First-principles data

rhombohedral CuGaO2 (R3m, rhombohedral)
functional: WC
volume of the conventional unit cell (hexagonal axes, Z = 3): 144.0 Å³

cubic Rb2TaBr6 (Fm-3m, cubic)
functional: WC
unit cell volume: 1127 Å³
number of formula units Z: 4

rhombohedral CaTiO3 (R3c, rhombohedral)
functional: rigid-ion Morse (force field)
remark: doubtful
unit cell volume (hexagonal axes, Z = 6): 338.6 Å³

rhombohedral Fe4ZnGa3 (R-3m, rhombohedral)
functional: PET-OMat-S (machine-learned potential)
unit cell volume (hexagonal axes): 287.8 Å³
number of atoms in the cell: 24
volume per atom: 11.99 Å³

trigonal Si5Ge7 (P3, trigonal)
functional: PBE
unit cell volume: 266.3 Å³
number of atoms in the cell: 12

orthorhombic TiCrRu5Ir (Amm2, orthorhombic)
functional: PET-OMat-S (machine-learned potential)
volume of the conventional unit cell: 222.6 Å³
number of formula units Z: 2
volume per atom: 13.91 Å³

MgTiVO4 (P4122)
functional: r2SCAN+U
unit cell volume (28 atoms): 304.6 Å³

tetragonal Ti2Mn2Pd2AlGe (P-4m2, tetragonal)
functional: r2SCAN
unit-cell volume (Z = 1): 109.1 Å³
volume per atom: 13.64 Å³